First-principles data

Crystal & Space group & Functional & Result \\
\hline
Fe$_{4}$Pt$_{6}$CoNi & P4/mmm, No. 123 & DFT-PBEsol & unit cell volume 316.9 Å³; number of formula units Z 2 \\
TaO2(CNO) & C2 & r2SCAN+rVV10 & volume of the conventional unit cell 349.7 Å³; number of atoms in the cell 24 \\
NbNi$_{3}$ & R$\bar{3}$m, No. 166 & SevenNet-0 (machine-learned potential) & volume of the conventional unit cell (hexagonal axes) 444.4 Å³; number of formula units Z 9 \\
HfNiAs$_{2}$ & P$\bar{6}$m2, No. 187 & r2SCAN+rVV10 & volume of the conventional unit cell (80 atoms) 1338 Å³ \\
HfNbGaC & Pm, No. 6 & DFT-PBEsol & volume of the unit cell 119.3 Å³; number of atoms in the cell 8 \\
Sc$_{8}$CoNi$_{2}$ & C2/m, No. 12 & r2SCAN+rVV10 & unit-cell volume 422.8 Å³; number of formula units Z 2 \\
Ba$_{4}$B$_{11}$O$_{20}$F & Cmc2$_{1}$, No. 36 & PBE0 & unit-cell volume 1763 Å³; number of atoms in the cell 144; volume per atom 12.24 Å³ \\
Bi$_{3}$Mn$_{2}$Sb$_{3}$O$_{14}$ & R$\bar{3}$m, No. 166 & r2SCAN+U & conventional cell volume (hexagonal axes, Z = 3) 860.6 Å³ \\